{"formula": "Zr2N", "sg": "R-3m", "xc": "r²SCAN", "mean Bader basin volume (Zr) [Å³]": 18.3, "mean Bader basin volume (N) [Å³]": 12.6}
{"formula": "Br8 Ge2 K1 Sb1", "sg": "P-1, no. 2", "xc": "r2SCAN+rVV10", "energy above hull [meV/atom]": 58, "cohesive energy [eV/atom]": 2.76, "density [g/cm³]": 3.91, "formation energy with spin-orbit coupling [eV/atom]": -0.784}
{"formula": "Cu2 Ga4 Mg3", "sg": "C2/m, no. 12", "xc": "r²SCAN", "shear modulus [GPa]": 29.2, "Young's modulus [GPa]": 77.0, "Poisson ratio": 0.32, "density [g/cm³]": 5.26, "hydrostatic bulk modulus [GPa]": 66.2, "universal anisotropy index": 1.8}
{"formula": "Cu1 F11 Na1 Zr2", "sg": "P-1, no. 2", "case": "(011)-oriented surface, terminated by a half-occupied layer of F, with 2 F beneath", "xc": "r²SCAN", "calculated gap at face [eV]": 1.15}
{"formula": "2H-niobium disulfide", "sg": "P63/mmc, no. 194", "xc": "HSE06+D3(BJ)", "calculated band gap [eV]": 0.00, "measured": "band gap = 0 eV (2H, a metal, no gap)"}
{"formula": "Co7 Ge4 Pd1", "sg": "P-3m1, no. 164", "xc": "optPBE-vdW", "density of states within about 0.4 eV of the Fermi level [states/eV per atom]": 1.071}
{"formula": "Br6 Pb2 Sr1", "sg": "R-3m, no. 166", "xc": "r2SCAN+rVV10", "volume [Å³ per atom]": 35.5}
{"formula": "Ba1 Be1 Cl4", "sg": "Pnna, no. 52", "xc": "r2SCAN+rVV10", "energy above hull [meV/atom]": 6, "cohesive energy [eV/atom]": 4.27, "density [g/cm³]": 3.09}
{"formula": "B2 Ge1 Mg1 O6", "sg": "R-3, no. 148", "xc": "TPSS", "remark": "doubtful", "mean electron mass [electron masses]": 1.07}
{"formula": "kesterite-type Cu2ZnSiTe4", "xc": "r2SCAN+rVV10", "energy of formation [eV per atom]": -0.21}
{"formula": "Ba1 Bi2 S5 Sr1", "sg": "Cm, no. 8", "case": "[100]–[010] shear strain: +1.2%", "xc": "GGA-PBEsol", "calculated smallest direct gap [eV]": 1.360}
{"formula": "Er1 Ge2 Pt1", "sg": "Immm, no. 71", "xc": "r²SCAN", "mean interband ε2 from 800 to 2500 nm": 21}
{"formula": "As4 Ga4 Hg1 Se1", "sg": "R3m, no. 160", "case": "As vacancy (V_As), 3a site, fractional coordinates 0, 0, 0.05, growth limit where the defect forms most readily", "xc": "r2SCAN+rVV10 with HSE06 band edges", "remark": "further charges may be stable", "formation energy with Fermi level in mid gap [eV]": 2.25}
{"formula": "Cmcm ZrSi2(001) on P63/mmc CuScO2(10-10)", "xc": "r2SCAN+rVV10 with HSE06 band edges", "remark": "this method failed a lab check: a barrier's change between two metals on one substrate", "electron barrier [eV]": 1.25, "hole barrier [eV]": 2.40}
{"formula": "hexagonal Ti2AlC (0001) deposited on monoclinic Mg3P2O8 (011)", "xc": "r2SCAN+rVV10", "remark": "this method failed a lab check: work of separation", "work of separation [J/m²]": 1.22}
{"formula": "Pt2Ni3B2", "sg": "C2/m", "xc": "TASK", "calculated band gap [eV]": 0.00}
{"formula": "Cu1 Rb1 Se1", "sg": "P-6m2, no. 187", "xc": "HSE", "energy of formation [eV per atom]": -0.81}
{"formula": "La11 O24 Y5", "sg": "C2, no. 5", "xc": "r²SCAN", "gap slope with pressure [meV/GPa]": -2.0, "calculated gap slope with log volume [eV]": 0.25, "calculated least direct gap slope with log volume [eV]": -0.31, "hydrostatic bulk modulus [GPa]": 124}
{"formula": "B-tantalum pentoxide", "sg": "C2/c, no. 15", "case": "Zn in an interstitial position (Zn_i)", "xc": "r2SCAN with HSE06 band edges", "remark": "further charges may be stable", "unpaired electrons (charge +2)": 0.00, "unpaired electrons (charge +1)": 1}
{"formula": "SrBi2F11", "sg": "Ibam", "xc": "r²SCAN", "interband ε2 (3 eV)": 0.76, "interband ε2 (5 eV)": 0.32}
{"formula": "Al1 Au1 Ho1 Li1", "sg": "F-43m, no. 216", "xc": "r²SCAN", "remark": "4f levels left out", "energy above hull [meV/atom]": 0.0, "density [g/cm³]": 9.07, "formation energy with spin-orbit coupling [eV/atom]": -0.694}
{"formula": "Ru6 Si5 Ti1", "sg": "Cmmm, no. 65", "xc": "r²SCAN", "reflectance (450 nm) [%]": 49, "reflectance (550 nm) [%]": 44, "reflectance (633 nm) [%]": 43, "reflectance (650 nm) [%]": 43}
{"formula": "Cd2 Li2 Na2 S1 Se3", "sg": "C2, no. 5", "xc": "r²SCAN", "lowest optical phonon at the zone centre (negative if imaginary) [cm⁻¹]": -49.82, "mean electronic relative permittivity": 4.909, "long-wavelength refractive index (mean over directions)": 2.216}
{"formula": "Fm-3m HfN(100) on P63/mmc WSe2(0001)", "xc": "r2SCAN+rVV10", "remark": "this method failed a lab check: work of separation", "work of separation [J/m²]": 0.873}